DFT results

[DFT (r2SCAN)] La3NiCu3 (Imm2, orthorhombic): formation energy = -0.19 eV per atom
[DFT (LDA)] K3LuNb2O8 (P-3m1, trigonal) (remark: doubtful: it includes the strain energy of another functional's geometry): formation energy = -2.91 eV per atom
[DFT (r2SCAN)] Y2Ni2Al (Immm, orthorhombic): width of the hyperbolic frequency range = 0.00 eV, mean interband ε″ (800–2500 nm) = 37
[revPBE] antifluorite diberyllium boride: shear modulus (isotropic average) = 111 GPa, E (polycrystalline average) = 264 GPa, Poisson coefficient ν in the isotropic approximation = 0.191, C11 = 256 GPa, C12 = 85.2 GPa, C13 = 85.2 GPa [lab value: shear modulus 123 GPa (ceramic, ultrasonic velocity)]
[HSE06 + SOC] Ga4SiO8 (C2/m, monoclinic), hole transport (remark: The holes are so heavy that they may hop rather than move in bands, which the calculation assumes): thermoelectric power (TEP) at 600 K with doping of 1e+18 per cubic centimetre = 773 μV K⁻¹, thermoelectric power (TEP) at 600 K with doping of 1e+19 per cubic centimetre = 574 μV K⁻¹, thermoelectric power (TEP) at 600 K with doping of 1e+20 per cubic centimetre = 376 μV K⁻¹, thermoelectric power (TEP) at 600 K with doping of 1e+21 per cubic centimetre = 177 μV K⁻¹
[hybrid DFT (HSE06)] Si4Ge3Sn (Pm): lowest ω_opt(Γ) (< 0 if imaginary) = 55.35 cm^-1
[DFT (r2SCAN)] platinum(III) oxide (Pt2O3) (Cmmm, orthorhombic): nearest-neighbour Pt–O distance = 1.97 Å
[DFT (r2SCAN)] Fe3AlGeSi2 (Pmma): ρ_calc = 6.51 g/cm^3, decomposition energy (negative if stable) = 59 meV per atom, cohesive energy Ec = 4.59 eV per atom, D(EF) = 0.30 per eV per atom
[DFT (r2SCAN)] Y4Zr3O12 (P1, triclinic): splitting of the top two valence bands = 0.00 eV
[r2SCAN+rVV10] Ba6IrPd (C2/m, monoclinic): exfoliation energy = 36.2 meV Å⁻², exfoliation energy = 258 meV per atom, monolayer density of states at the Fermi level = 0.71 per eV per atom, monolayer WF = 2.37 eV, overall nucleus-to-nucleus thickness of the 2D sheet = 4.17 Å
[DFT (r2SCAN)] Cu2SiSe2S (Cmc21, orthorhombic): upper-bound estimate of the polarization reversal barrier Eb = 184 meV per atom, upper limit on the depth of the polar energy well = 184 meV per atom, upper bound on the theoretical polarization switching field = 37.3 MV/cm, energy difference ΔE (non-polar reference minus polar structure) = 184 meV per atom
[HSE06 + SOC] LuAl3C3 (P63/mmc, hexagonal): ratio of electrical conductivity to relaxation time at 600 K without doping = 0.0075 ×10¹⁸ per Ω m s, ratio of electrical conductivity to relaxation time at 900 K without doping = 0.13 ×10¹⁸ per Ω m s